Simulation summary

GaAgMg₂S₄ (Fmm2) by hybrid DFT (HSE06) -> volume of the unit cell (Z = 4) 709.4 Å³
Al5P3As2 (I-4m2) by revPBE -> cell volume V (20 atoms) 448.8 Å³, volume per atom 22.44 Å³
RbBi5Nb4O18 (Cm) by r²SCAN+rVV10 -> volume of the conventional unit cell 771.7 Å³, number of atoms in the cell 56, volume per atom 13.78 Å³
AlPt₂V (Fm-3m) by DFT (PBEsol) -> unit cell volume 232.3 Å³, number of formula units Z 4
IrBi₂YO₈ (Cmmm) by DFT (r2SCAN) -> unit cell volume 338.4 Å³, number of atoms in the cell 24
InCoZrMg (F-43m) by DFT (r2SCAN) -> cell volume 271.3 Å³, number of formula units Z 4
ScSiTe₃ (P-31m) by rVV10 -> volume of the unit cell 311.2 Å³, number of formula units Z 2, volume per atom 31.12 Å³
W₂Ti₂C₃ (C2/m) by MACE-MPA-0 (machine-learned potential) -> conventional cell volume (14 atoms) 159.8 Å³
HfTiVSi2Ge (Pmmn) by PET-OMat-S (machine-learned potential) -> volume of the unit cell (Z = 2) 187.7 Å³
PtPd₃Zr₂Si₄ (C222) by MACE-MPA-0 (machine-learned potential) -> cell volume V 316.0 Å³, number of formula units Z 2
AuCl (I4/mmm) by rev-vdW-DF2 -> volume of the unit cell (8 atoms) 171.4 Å³, volume per atom 21.42 Å³
Y₂H₂O (P-3m1) by DFT (r2SCAN) -> volume of the conventional unit cell (5 atoms) 61.45 Å³
ZrNi₂Ge₂ (I4/mmm) by optB88-vdW -> unit cell volume 152.0 Å³, number of atoms in the cell 10
hieratite (K₂SiF₆) by DFT (LDA) -> volume of the unit cell 448.9 Å³, number of atoms in the cell 36
Zn₆Nb₂Sc (P6/mmm) by DFT (PBEsol) -> volume of the conventional unit cell 138.5 Å³, number of atoms in the cell 9
Be₃MgPo₄ (P-43m) by DFT (r2SCAN) -> unit cell volume 224.9 Å³, number of formula units Z 1